Computed values

| formula | symmetry | case | theory | remark | result |
|---|---|---|---|---|---|
| rhombohedral Hg<sub>2</sub>Cd<sub>3</sub>SeTe<sub>4</sub>(11-20) slab | R3m | 9.1 Å film | HSE06 | - | mean distance to the nearest neighbour 2.735 Å; distance between the film's outermost nuclei 7.534 Å; shortest distance between two atoms 2.613 Å |
| cubic RhRuZrMg(110) slab | F-43m | 4.5 Å film | r²SCAN | - | mean distance to the nearest neighbour 2.600 Å; distance between the film's outermost nuclei 2.698 Å; shortest distance between two atoms 2.543 Å |
| tetragonal InIrO<sub>4</sub> | I4<sub>1</sub>md | on the lattice of IrAlO4 | r²SCAN | - | mean distance to the nearest neighbour 1.860 Å; mean distance from the In site to its 6 nearest neighbours 1.979 Å |
| tetragonal AlZn<sub>5</sub>Ag<sub>4</sub>(110) slab | P4/mmm | 7.9 Å film | r²SCAN | doubtful: the k-mesh, or the interpolation on it, may be too coarse | mean distance to the nearest neighbour 2.734 Å; distance between the film's outermost nuclei 6.151 Å; shortest distance between two atoms 2.665 Å |